DFT results

SrY2Ir9 (R-3m) was studied in r2SCAN meta-GGA, where its average net Bader charge per Sr atom equals 1.37 e, its average net Bader charge per Y atom equals 1.79 e and its average net Bader charge per Ir atom equals -0.55 e.
Pd5PtAl6 (Immm) was studied in r2SCAN meta-GGA, where its average net Bader charge per Pd atom equals -1.73 e, its average net Bader charge per Pt atom equals -2.67 e and its average net Bader charge per Al atom equals 1.89 e.